Q: What does r²SCAN give for Cr3Zn (Cmmm)?
A: The unit cell volume is 94.70 Å³ and the number of atoms in the cell is 8.

Task: estimate the PBE result for La₃Tl (Pm-3m, No. 221).
Answer: unit-cell volume (Z = 1) 131.3 Å³ and volume per atom 32.82 Å³